Calculated properties

CoY₆S₅ [C2/m, No. 12]; r²SCAN; elastic constant (C44): 63.0 GPa; elastic constant (C55): 65.5 GPa; elastic constant (C66): 51.6 GPa; elastic constant (C15): -14.1 GPa; elastic constant (C25): 13.3 GPa; elastic constant (C35): 0.6 GPa
Ba₂Tl₂O₅ [Pnma, No. 62]; r²SCAN; elastic constant (C44): 30.2 GPa; elastic constant (C55): 32.7 GPa; elastic constant (C66): 30.7 GPa
A15 AuTa₃ [Pm3̄n, No. 223], In_Au, 1 of 8 replaced; r²SCAN; substitution energy: 0.44 eV
NbInO₄ [C2/m, No. 12], Cl_O, site multiplicity 4, Wyckoff letter i, coordinates 0.13, 0, 0.99; r2SCAN with HSE06 band edges (remark: further charges may be stable); zero phonon line (hole capture at charge 0): 3.86 eV; relaxation energy (hole capture at charge 0): 0.77 eV; mean phonon energy (hole capture at charge 0): 79 meV; classical barrier to nonradiative capture (hole capture at charge 0): 3.10 eV; emission peak if radiative (hole capture at charge 0): 3.09 eV; emission width at 300 K (hole capture at charge 0): 0.61 eV
Au8In [I4/mmm], -1.5% uniaxial strain along [110]; GGA-PBEsol; energy relative to the unstrained cell: 0.574 meV/atom; uniaxial stress, positive in tension: -0.455 GPa
AgK₂Rb₃Sb₂ [R3̄m, No. 166]; GGA-PBEsol (remark: doubtful); static permittivity: 13.8
AlNiY [P6̄2m, No. 189]; r²SCAN; superconducting gap: 0.26 meV; gap spread: 35 %; London penetration depth: 60 nm; coherence length: 200 nm; Sommerfeld coefficient with phonon enhancement: 8.5 mJ/(K² mol of formula units); states of both spins at Fermi level: 0.78 per eV per atom
Be₃Zn₂Ge₂Si₃N₁₀ [Pmc2₁, No. 26]; HSE; net moment: 0.00 μB/atom
NiGa2O4 [P4122], (110) surface, ending in half a plane of Ga over NiGaO4, from the bulk band edges; HSE; surface electron affinity: 3.39 eV
AgMnTi₂ [P4/mmm, No. 123]; r²SCAN; interband ε2 (0.5 eV): 77; interband ε2 (0.75 eV): 42; interband ε2 (1 eV): 31; interband ε2 (1.25 eV): 24; interband ε2 (1.5 eV): 22; interband ε2 (2 eV): 26
film of crystalline HfZr on a-ZrO₂, interfacial oxygen 4.5 nm⁻²; r²SCAN (remark: a learned potential made the glass); work function of the parted electrode: 3.829 eV; unrelaxed work of separation: 3.767 J/m²
ordered ZnTe₀.₈S₀.₂ [Imm2, No. 44], Te_Zn, crystallographic site 2a located at 0, 0, 0; r2SCAN+rVV10 with HSE06 band edges; unpaired electrons (charge +1): 1; unpaired electrons (charge 0): 0.00; unpaired electrons (charge -1): 1; unpaired electrons (charge -2): 0.00
In₂Te₃ [I4₁md, No. 109], V_Te, 8b lattice site, (x, y, z) = (0, 0.24, 0.23), growth limit where this defect forms most easily; r2SCAN+rVV10 with HSE06 band edges; formation energy with Fermi level in mid gap: 1.54 eV
Pd₄Sr₂Ge₃As [P4̄m2, No. 115]; r²SCAN; mean Bader charge (Sr): 1.42 e; mean Bader charge (Pd): -0.62 e; mean Bader charge (Ge): 0.00 e; mean Bader charge (As): -0.38 e
Ni₅As [Cmmm, No. 65]; r²SCAN; states at the Fermi level: 1.05 per eV per atom
GaZn₂AgO₄ [I4̄2m, No. 121], T = 300 K; r²SCAN; lattice thermal conductivity (a): 3.7 W/(m K); lattice thermal conductivity (b): 3.7 W/(m K); lattice thermal conductivity (c): 3.8 W/(m K)
TiIn2AlO6 [R3]; WC; net moment: 0.08 μB/atom
SnTiHf₂C₄ [P3m1, No. 156]; GGA-PBEsol; bulk modulus: 152 GPa
NaGeSbO5 [C2/c], (110) surface; r²SCAN; surface energy: 1.25 J/m2
IrMgLiCl₆ [P3̄1c, No. 163]; r²SCAN; electrons per atom (filled shells, Ir 5d): 7.4; band centre from the valence band top (filled shells, Ir 5d): -2.20 eV; electrons per atom (filled shells, Cl 3p): 5.5; band centre from the valence band top (filled shells, Cl 3p): -3.25 eV
C₈H₂₄Cl₂S₂Sb₂Sn [P2₁/c, No. 14]; r2SCAN+rVV10; energy of formation: -0.21 eV/atom
β-WB [Cmcm]; r²SCAN; field gradient Vzz (W): 4.38 ×10²¹ V/m²; field gradient's asymmetry (W): 0.49; field gradient Vzz (B): -0.26 ×10²¹ V/m²; field gradient's asymmetry (B): 0.50; quadrupole coupling size (B): 0.254 MHz; highest NQR line (B): 0.132 MHz
C₉H₅N₃ [P2₁/c, No. 14], Si_N, Wyckoff position 4e at (0.38, 0.04, 0.66); r2SCAN+rVV10 with HSE06 band edges; transition level above valence band (+1/0): 0.77 eV; transition level below conduction band (+1/0): 2.36 eV
Ti₂Sc₂O₅Se₂ [I4/mmm, No. 139]; r²SCAN; elastic constant (C11): 209 GPa; elastic constant (C12): 32.4 GPa; elastic constant (C13): 23.0 GPa; elastic constant (C33): 25.6 GPa; elastic constant (C44): 23.9 GPa; elastic constant (C66): 84.6 GPa